First-principles data

compound  space group  theory  remark  undoped carriers of each sign (600 K) [per cm³]  undoped carriers of each sign (900 K) [per cm³]
TiFeCoGa  F-43m  HSE06 + spin-orbit coupling  -  1.2e+16  6.8e+17
ottemannite Sn2S3  Pnma  r2SCAN + spin-orbit coupling  The undoped crystal's own electrons and holes change the coefficient by 10 μV/K or more up to 10¹⁹ per cm³ at 900 K, and the second set's often at heavier doping and lower temperature too. Those values hang on the gap, and on giving electrons and holes the same relaxation time. r2SCAN usually makes a gap too narrow. HSE06 gives these bands a gap of 1.23 eV  5.9e+16  1.6e+18